According to PET-MAD-S 1.6 (machine-learned potential), tetragonal ordered Hf0.2Zr0.8N (space group I4/mmm, no. 139) has a unit-cell volume (20 atoms) of 241.1 Å³.
According to DFT-r2SCAN, trigonal SrPbCu2P2 (space group P-3m1, no. 164) has a unit-cell volume (6 atoms) of 121.8 Å³.
According to r2SCAN+rVV10, rhombohedral Ba4N2IBr (space group R-3m, no. 166) has a unit-cell volume (hexagonal axes) of 720.5 Å³ and a number of formula units Z of 3.
At the DFT-r2SCAN level, monoclinic niobium monofluoride (space group C2/m, no. 12) shows a unit-cell volume (120 atoms) of 2042 Å³.
According to PET-MAD-S 1.6 (machine-learned potential), zinc-blende ZnS has a unit-cell volume (Z = 4) of 156.7 Å³.
At the DFT-PBEsol level, orthorhombic GeSi3O8 (space group Immm, no. 71) shows a unit-cell volume of 197.9 Å³ and a number of formula units Z of 2.
At the DFT-r2SCAN level, monoclinic Y2ScInN4 (space group C2, no. 5) shows a unit-cell volume of 429.0 Å³ and a number of formula units Z of 4.
According to DFT-r2SCAN, tetragonal MgAlGe (space group P4/nmm, no. 129) has a unit-cell volume (6 atoms) of 111.6 Å³.